DFT results

kesterite Cu₂BeSnSe₄
functional: DFT-r2SCAN
occupied Se 4p band center relative to the valence band maximum: -3.80 eV

Ni₂Co₃ in R-3m
functional: MACE-MPA-0 (machine-learned potential)
elastic stiffness coefficient c44: 94.80 GPa
VRH Poisson's ratio: 0.281
speed of sound (longitudinal, polycrystalline): 6.282 km/s
polycrystalline transverse sound velocity: 3.465 km/s
θ_D^el: 517.7 K

ZrAsO₄ in Cm, holes
functional: HSE06 with spin–orbit coupling
thermoelectric power at 600 K and a carrier density of 1e+18 cm⁻³: 771 μV/K
thermoelectric power at 600 K and a carrier density of 1e+19 cm⁻³: 572 μV/K
thermoelectric power at 600 K and a carrier density of 1e+20 cm⁻³: 374 μV/K
thermoelectric power at 600 K and a carrier density of 1e+21 cm⁻³: 176 μV/K

TiMnPt₂ in P4/mmm, cell parameters taken from ZrMnPt₂
functional: SCAN+rVV10
remark: doubtful
calculated E_gap: 0.0 eV

AgInGeSe₄ in I-4
functional: r²SCAN+rVV10 and r²SCAN
remark: signs depend on the cell's orientation
piezoelectric constant e14: 0.18 C m⁻²
piezoelectric constant e15: 0.02 C m⁻²
piezoelectric constant e31: -0.01 C m⁻²
piezoelectric constant e36: 0.11 C m⁻²

USn2Cl8 in C2/m
functional: r²SCAN+rVV10
average QTAIM charge of U: 2.40 e
average QTAIM charge of Sn: 1.37 e
average QTAIM charge of Cl: -0.64 e

CaTi₂O₅ (010) in Pmmn
functional: G0W0 from r²SCAN, with the vacuum from r²SCAN
remark: about 1.5 eV less on a face of like energy
surface one-shot GW electron affinity at the most stable facet: 2.87 eV
G0W0 ionization potential of the most stable surface: 8.41 eV

YWN₃ in P2₁/m, temp. 600 K
functional: DFT-r2SCAN
50% thermal conductivity accumulation frequency at 100 nm grain size: 86 cm-1
90% thermal conductivity accumulation frequency at 100 nm grain size: 410 cm-1